{"compound": "Be1 La3 S7 Ti1", "space_group": "No. 173", "method": "r2SCANh", "remark": "the magnetic order is undecided", "maximum local magnetic moment [μ_B]": 0.62, "saturation magnetic polarisation Js [T]": 0.00}
{"compound": "Au3 Nb2", "space_group": "No. 139", "method": "r2SCAN meta-GGA", "DOS(EF) [per eV per atom]": 0.66}
{"compound": "ordered Bi2Se1.5S1.5", "space_group": "No. 26", "system": "at a temperature of 300 K", "method": "r2SCAN+rVV10", "phonon thermal conductivity along the a axis [W m-1 K-1]": 1.7}
{"compound": "Cl5 Ga1 Na4", "space_group": "No. 12", "method": "r2SCAN meta-GGA", "Bader volume averaged over Na sites [Å^3]": 9.3, "Bader volume averaged over Ga sites [Å^3]": 22.7, "Bader volume averaged over Cl sites [Å^3]": 34.5}
{"compound": "HgCd7Si8As4P12", "space_group": "P1", "method": "r2SCANh", "calculated band gap Eg [eV]": 1.97}
{"compound": "Ga1 Pt1 W6", "space_group": "No. 200", "method": "DFT (PBEsol)", "bulk modulus [GPa]": 300}
{"compound": "Ca1 La2 N1 Sb1", "space_group": "No. 123", "method": "r2SCAN+rVV10", "calculated SOC-corrected band gap [eV]": 0.00}
{"compound": "Ba3 Bi3 K1 O12 Sn1", "space_group": "No. 166", "method": "r2SCAN+rVV10", "difference in reflectivity between polarization directions at a wavelength of 555 nm [points]": 1}
{"compound": "Pd7As", "space_group": "Fm-3m", "method": "r2SCAN meta-GGA", "volume per atom [Å³/atom]": 15.0}
{"compound": "Cl8 Pb3 Sn1", "space_group": "No. 5", "method": "r2SCAN+rVV10", "zz component of the Sn electric-field-gradient tensor in its principal axis system [×10²¹ V/m²]": 7.55, "ηQ(Sn)": 0.97}
{"compound": "C1 Ge1 Zn1", "space_group": "No. 1", "method": "r2SCAN meta-GGA", "density [g/cm^3]": 5.05, "E_hull (compound itself excluded from the hull) [meV per atom]": 57, "E_coh [eV per atom]": 4.27, "N(EF) [per eV per atom]": 0.10}
{"compound": "ordered PbZr0.25Ti0.75O3", "space_group": "No. 107", "system": "at a temperature of 300 K", "method": "r2SCAN meta-GGA", "median mean free path Λ of thermal energy carriers [nm]": 6.8, "median group speed of heat-conducting phonon modes [km/s]": 2.4, "median lifetime of the phonons responsible for heat conduction [ps]": 4.4}